Simulation summary

According to DFT (r2SCAN), Hf4In2BN (space group P-3m1, #164) has a states at the Fermi level per eV per atom of its element (Hf 5d) of 0.53, a states at the Fermi level per eV per atom of its element (In 5s) of 0.028, a states at the Fermi level per eV per atom of its element (In 5p) of 0.15, a states at the Fermi level per eV per atom of its element (B 2p) of 0.10 and a states at the Fermi level per eV per atom of its element (N 2p) of 0.031.
At the r2SCAN+rVV10 shifted to the HSE06 gap level, CsScBr4 (space group C2/c, #15) shows a refractive index at long wavelengths of 1.82, an electronic permittivity of 3.30, a refractive index at 589 nm of 1.86, a birefringence at long wavelengths of 0.042, a birefringence at 589 nm of 0.051 and a Abbe number of 23.
At the r2SCAN+rVV10 level, BaSrRhAs (space group Amm2, #38) shows a volume of 27.8 Å³/atom.
According to DFT (r2SCAN), Ta9Te8 (space group P1, #1) has an energy of formation of -0.29 eV/atom.
At the DFT (r2SCAN) level, CsCl-type RhBe shows an interband ε2 (3 eV) of 9.7 and an interband ε2 (5 eV) of 6.9.
At the DFT (r2SCAN) level, Sc2Co5SnB2 (space group P4/mbm, #127) shows a field gradient Vzz (B) of 0.30 ×10²¹ V/m², a field gradient's asymmetry (B) of 0.83, a quadrupole coupling size (B) of 0.294 MHz and a highest NQR line (B) of 0.163 MHz.
At the r2SCAN with HSE06 band edges level, a vanadium antisite on the Mg site in brannerite-type MgV2O6 shows an emission width at 300 K (electron capture at charge +2) of 0.46 eV.
At the r2SCAN+rVV10 level, MoO3 (space group Pc, #7) shows an electron mass (at 11° from c) of 1.3 m_e, an electron mass (along b) of 2.4 m_e and an electron mass (at 11° from the normal to the bc plane) of 2.7 m_e.
According to r2SCAN+rVV10, CaScSb (space group P4/nmm, #129) has a log moment slope with log volume of 1.57 and a hydrostatic bulk modulus of 52.9 GPa.
At the SevenNet-0 (machine-learned potential) level, Ba3OS2 (space group P-3m1) shows a lowest optical phonon at the zone centre (negative if imaginary) of 53.01 cm⁻¹.
According to DFT (r2SCAN), Mn3Ga (space group Fm-3m, #225) has a volume of 14.6 Å³/atom.
According to DFT (r2SCAN), non-crystalline Ni-Si (33 at.% Si, balance Ni) (remark: a learned potential made the glass; this method failed its lab check) has a total thermal conductivity (100 K) of 2.36 W/(m K), a total thermal conductivity (150 K) of 3.38 W/(m K), a total thermal conductivity (200 K) of 4.34 W/(m K), a total thermal conductivity (250 K) of 5.27 W/(m K), a total thermal conductivity (400 K) of 8.00 W/(m K) and a total thermal conductivity (500 K) of 9.79 W/(m K).
According to r2SCAN+rVV10, Pb2PoS (space group P6_3/mmc, #194) has a calculated least direct gap of 0.07 eV.
According to DFT (r2SCAN), BaInAlF6 (space group P3m1) has an energy above hull of 50 meV/atom, a cohesive energy of 5.01 eV/atom and a density of 5.00 g/cm³.
According to r2SCAN with spin–orbit coupling, Ag2In2Te3Se (space group C2, #5) (remark: The undoped crystal's own electrons and holes change the coefficient by 10 μV/K or more up to 10¹⁸ per cm³ at 600 K and up to 10¹⁹ at 900 K, and the second set's often at heavier doping and lower temperature too. Those values, of which some even have their sign reversed, hang on the gap, and on giving electrons and holes the same relaxation time. r2SCAN usually makes a gap too narrow. HSE06 gives these bands a gap of 0.79 eV) has a undoped conductivity over relaxation time (300 K) of 0.00048 ×10¹⁸ per Ω m s, a undoped conductivity over relaxation time (600 K) of 0.061 ×10¹⁸ per Ω m s and a undoped conductivity over relaxation time (900 K) of 0.38 ×10¹⁸ per Ω m s.
According to DFT (r2SCAN), Ti4CAs2N (space group P-3m1, #164) has a field gradient Vzz (C) of 0.20 ×10²¹ V/m², a field gradient's asymmetry (C) of 0.00, a field gradient Vzz (As) of -9.03 ×10²¹ V/m², a field gradient's asymmetry (As) of 0.00, a quadrupole coupling size (As) of 67.9 MHz and a highest NQR line (As) of 34.0 MHz.